First-principles data

HSE06 hybrid DFT run on Li2O (P42/mnm), (110) surface, 12.1 Å film finished: E_vac − E_VBM = 4.0 eV